First-principles data

ordered Mg0.5Cd0.5Te (P3m1, No. 156), cadmium antisite on the tellurium site, Wyckoff 1a (0, 0, 0.63), at the chemical potential limit that most favors the defect
functional: r²SCAN+rVV10 with HSE06 band edges
formation energy at the VBM for charge state +2: 0.01 eV
formation energy at the VBM for charge state +1: 1.15 eV
formation energy at the VBM for charge state 0: 2.35 eV
formation energy at the VBM for charge state -1: 4.48 eV
formation energy at the VBM for charge state -2: 6.81 eV
formation energy at the VBM for charge state -3: 9.59 eV

Cu3POSe3 (Cm), F on Se's site, site 2a at 1.0 0 0.36, in the growth that favours it most
functional: r²SCAN with HSE06 band edges
formation energy at the VBM for charge state +1: 1.21 eV
formation energy at the VBM for charge state -1: 2.01 eV

Li3SbO4 (P2/c), Li on Sb's site, in the growth that favours it most
functional: r²SCAN with HSE06 band edges
formation energy at the VBM for charge state +1: 3.24 eV
formation energy at the VBM for charge state 0: 4.45 eV
formation energy at the VBM for charge state -1: 6.13 eV
formation energy at the VBM for charge state -2: 8.68 eV
formation energy at the VBM for charge state -3: 11.70 eV
formation energy at the VBM for charge state -4: 15.21 eV

Ag2HgGeTe2Se2 (C2, No. 5), tellurium vacancy, optimal growth conditions for forming the defect
functional: r²SCAN+rVV10 with HSE06 band edges
remark: further charges may be stable
formation energy at the VBM for charge state +2: 0.98 eV
formation energy at the VBM for charge state +1: 1.41 eV
formation energy at the VBM for charge state 0: 1.39 eV

olivine-type Mg2SiSe4, silicon vacancy, optimal growth conditions for forming the defect
functional: r²SCAN with HSE06 band edges
formation energy at the VBM for charge state +2: 0.06 eV
formation energy at the VBM for charge state +1: 0.90 eV
formation energy at the VBM for charge state 0: 2.19 eV
formation energy at the VBM for charge state -3: 7.83 eV
formation energy at the VBM for charge state -4: 10.39 eV

ordered Hg0.25Cd0.75S (P-43m, No. 215), nitrogen-for-sulfur substitution, optimal growth conditions for forming the defect
functional: r²SCAN+rVV10 with HSE06 band edges
remark: further charges may be stable
formation energy at the VBM for charge state +3: 3.44 eV
formation energy at the VBM for charge state +2: 3.60 eV
formation energy at the VBM for charge state +1: 4.11 eV
formation energy at the VBM for charge state 0: 4.45 eV
formation energy at the VBM for charge state -1: 4.87 eV

CaTiSiO5 (C2/c), Ca vacancy, in the growth that favours it most
functional: r²SCAN with HSE06 band edges
formation energy at the VBM for charge state +1: 2.67 eV
formation energy at the VBM for charge state 0: 4.21 eV
formation energy at the VBM for charge state -1: 5.09 eV
formation energy at the VBM for charge state -2: 6.35 eV

WZ gallium(III) arsenide, tin-for-gallium substitution, optimal growth conditions for forming the defect
functional: r²SCAN with HSE06 band edges
formation energy at the VBM for charge state +1: -0.24 eV
formation energy at the VBM for charge state 0: 1.10 eV
formation energy at the VBM for charge state -1: 2.73 eV

La3AgSiS7 (P63, No. 173), zirconium-for-lanthanum substitution, optimal growth conditions for forming the defect
functional: r²SCAN with HSE06 band edges
remark: further charges may be stable
formation energy at the VBM for charge state +1: -0.33 eV
formation energy at the VBM for charge state 0: 1.78 eV
formation energy at the VBM for charge state -1: 4.88 eV

MgBeSe2 (I-42d), interstitial Se, in the growth that favours it most
functional: r²SCAN with HSE06 band edges
remark: further charges may be stable
formation energy at the VBM for charge state +2: 1.08 eV
formation energy at the VBM for charge state 0: 1.98 eV
formation energy at the VBM for charge state -1: 5.19 eV
formation energy at the VBM for charge state -2: 8.70 eV

chalcopyrite copper gallium telluride, gallium vacancy, optimal growth conditions for forming the defect
functional: r²SCAN+rVV10 with HSE06 band edges
remark: further charges may be stable
formation energy at the VBM for charge state 0: 1.83 eV
formation energy at the VBM for charge state -1: 1.85 eV
formation energy at the VBM for charge state -2: 2.16 eV
formation energy at the VBM for charge state -3: 2.79 eV

Mg2Cd2TeSe3 (C2, No. 5), fluorine-for-tellurium substitution, optimal growth conditions for forming the defect
functional: r²SCAN+rVV10 with HSE06 band edges
remark: further charges may be stable
formation energy at the VBM for charge state +1: -0.12 eV
formation energy at the VBM for charge state -1: 3.43 eV

TiSn2O4 (P42/mbc, No. 135), hydrogen interstitial, optimal growth conditions for forming the defect
functional: r²SCAN with HSE06 band edges
formation energy at the VBM for charge state -1: 3.38 eV

Pa3Rh3Sb4 (I-43d), Sn on Sb's site, in the growth that favours it most
functional: r²SCAN with HSE06 band edges
formation energy at the VBM for charge state 0: 0.44 eV
formation energy at the VBM for charge state -1: 0.45 eV

Ag3P11 (Cm, No. 8), hydrogen interstitial, optimal growth conditions for forming the defect
functional: r²SCAN with HSE06 band edges
formation energy at the VBM for charge state +1: 0.69 eV
formation energy at the VBM for charge state 0: 1.65 eV
formation energy at the VBM for charge state -1: 2.13 eV

Sr7Hf(BO3)6 (R-3, No. 148), hafnium antisite on the strontium site, Wyckoff 3a (0, 0, 0), at the chemical potential limit that most favors the defect
functional: r²SCAN with HSE06 band edges
formation energy at the VBM for charge state +2: -7.06 eV
formation energy at the VBM for charge state 0: 3.42 eV

thortveitite-type indium disilicate, tin-for-indium substitution, optimal growth conditions for forming the defect
functional: r²SCAN with HSE06 band edges
remark: further charges may be stable
formation energy at the VBM for charge state +1: -2.94 eV
formation energy at the VBM for charge state -1: 5.52 eV

ScInTe3 (Cmc21, No. 36), hydrogen interstitial, optimal growth conditions for forming the defect
functional: r²SCAN+rVV10 with HSE06 band edges
formation energy at the VBM for charge state +1: 0.90 eV
formation energy at the VBM for charge state -1: 2.54 eV

AlN (aluminum nitride) (P42/mnm, No. 136), silicon-for-aluminum substitution, optimal growth conditions for forming the defect
functional: r²SCAN with HSE06 band edges
formation energy at the VBM for charge state +1: -2.94 eV
formation energy at the VBM for charge state 0: 2.18 eV
formation energy at the VBM for charge state -1: 7.42 eV

Ba2BiInS5 (Cmc21, No. 36), sulfur vacancy, Wyckoff 4a (0, 0.5, 0.91), at the chemical potential limit that most favors the defect
functional: r²SCAN+rVV10 with HSE06 band edges
remark: further charges may be stable
formation energy at the VBM for charge state +2: -0.70 eV
formation energy at the VBM for charge state +1: 0.58 eV
formation energy at the VBM for charge state 0: 1.37 eV

TlBiTe2 (thallium bismuth telluride) (R-3m, No. 166), interstitial thallium, optimal growth conditions for forming the defect
functional: r²SCAN+rVV10 with HSE06 band edges
formation energy at the VBM for charge state +1: 0.96 eV
formation energy at the VBM for charge state 0: 1.62 eV

sperrylite (platinum diarsenide), platinum vacancy, optimal growth conditions for forming the defect
functional: r²SCAN with HSE06 band edges
remark: further charges may be stable
formation energy at the VBM for charge state 0: 4.17 eV
formation energy at the VBM for charge state -1: 4.23 eV
formation energy at the VBM for charge state -2: 4.47 eV
formation energy at the VBM for charge state -3: 4.82 eV
formation energy at the VBM for charge state -4: 5.30 eV

ZnGa2O4 (zinc gallate) (Imma, No. 74), fluorine-for-oxygen substitution, Wyckoff site 8h, x = 0, y = 0.01, z = 0.24, growth conditions giving the lowest defect formation energy
functional: r²SCAN with HSE06 band edges
formation energy at the VBM for charge state +1: -2.30 eV
formation energy at the VBM for charge state 0: 1.04 eV

Ca5(BO3)3F (Cm, No. 8), sulfur-for-fluorine substitution, optimal growth conditions for forming the defect
functional: r²SCAN with HSE06 band edges
formation energy at the VBM for charge state +1: 1.22 eV
formation energy at the VBM for charge state 0: 2.75 eV
formation energy at the VBM for charge state -1: 4.47 eV

MgBe2Te3 (Cc), interstitial Te, in the growth that favours it most
functional: r²SCAN+rVV10 with HSE06 band edges
formation energy at the VBM for charge state +3: 2.45 eV
formation energy at the VBM for charge state +2: 1.99 eV
formation energy at the VBM for charge state +1: 2.38 eV
formation energy at the VBM for charge state 0: 2.90 eV
formation energy at the VBM for charge state -1: 4.90 eV
formation energy at the VBM for charge state -2: 7.19 eV

AlTaO4 (Pbcn), Cl on O's site, site 8d at 0.23 0.19 0.08, in the growth that favours it most
functional: r²SCAN with HSE06 band edges
remark: further charges may be stable
formation energy at the VBM for charge state +1: -1.15 eV
formation energy at the VBM for charge state 0: 3.27 eV

akimotoite (magnesium metasilicate), interstitial oxygen, optimal growth conditions for forming the defect
functional: r²SCAN with HSE06 band edges
remark: further charges may be stable
formation energy at the VBM for charge state +1: 2.71 eV
formation energy at the VBM for charge state 0: 4.23 eV
formation energy at the VBM for charge state -1: 9.38 eV
formation energy at the VBM for charge state -2: 13.91 eV

Ti2FePtSb2 (I-42d, No. 122), nitrogen-for-antimony substitution, optimal growth conditions for forming the defect
functional: r²SCAN with HSE06 band edges
formation energy at the VBM for charge state +2: 4.96 eV
formation energy at the VBM for charge state +1: 5.35 eV
formation energy at the VBM for charge state -1: 6.97 eV
formation energy at the VBM for charge state -3: 8.23 eV
formation energy at the VBM for charge state -4: 9.21 eV

Be2TeSe (I-42d), F on Te's site, in the growth that favours it most
functional: r²SCAN with HSE06 band edges
formation energy at the VBM for charge state +1: 0.87 eV
formation energy at the VBM for charge state -1: 5.25 eV
formation energy at the VBM for charge state -2: 8.69 eV
formation energy at the VBM for charge state -3: 11.62 eV

wurtzite-derived Mg2PN3, silicon-for-nitrogen substitution, 8b site (0.14, 0.2, 0.55), under growth conditions most favorable to the defect
functional: r²SCAN with HSE06 band edges
formation energy at the VBM for charge state +3: 4.18 eV
formation energy at the VBM for charge state +2: 4.69 eV
formation energy at the VBM for charge state +1: 5.95 eV
formation energy at the VBM for charge state 0: 7.43 eV
formation energy at the VBM for charge state -1: 9.99 eV

Ag3TaS4 (P-43m, No. 215), silver antisite on the tantalum site, optimal growth conditions for forming the defect
functional: r²SCAN+rVV10 with HSE06 band edges
remark: further charges may be stable
formation energy at the VBM for charge state +1: 3.02 eV
formation energy at the VBM for charge state 0: 3.21 eV
formation energy at the VBM for charge state -1: 4.04 eV
formation energy at the VBM for charge state -2: 5.99 eV
formation energy at the VBM for charge state -3: 8.31 eV
formation energy at the VBM for charge state -4: 11.75 eV

C28H20Br2HgN8O2 (P-1), F on O's site, in equilibrium with the phases into which the crystal would decompose
functional: r²SCAN+rVV10 with HSE06 band edges
remark: further charges may be stable
formation energy at the VBM for charge state +1: 1.16 eV
formation energy at the VBM for charge state 0: 2.01 eV
formation energy at the VBM for charge state -1: 5.16 eV